Simulation summary

formula & method & remark & Allen–Feldman thermal conductivity κAF at 300 K [W m-1 K-1] & coefficient of thermal diffusivity at 300 K [mm²/s] \\
\hline
glassy Ag15Te25Se60 (at.%) & r2SCAN+rVV10 & a learned potential made the glass; this method failed its lab check; its conductivities tend to be low & 0.162 & 0.115 \\